First-principles data

r²SCAN predicts that Zn2Si2PSb2As [P1] (P1 atomic arrangement with 67% mixed pairs) has an energy difference ΔE with respect to the C2 ordered configuration of -26.32 meV atom⁻¹.